Calculated properties

When intermetallic U4Ni11Ga20 (space group C2/m, #12) is calculated with r2SCAN, the DOS at E_F with SOC is 0.49 per eV per atom. We ran r2SCAN on intermetallic W2Ir3Ga (space group P4/mmm, #123) and found that its DOS at E_F with SOC is 0.32 per eV per atom. We ran r2SCAN on intermetallic ZrPd9Sn2 (space group P4/mmm, #123) and found that its DOS at E_F with SOC is 0.21 per eV per atom. When intermetallic Au2AgSn (space group Fm-3m, #225) is calculated with r2SCAN, the DOS at E_F with SOC is 0.23 per eV per atom.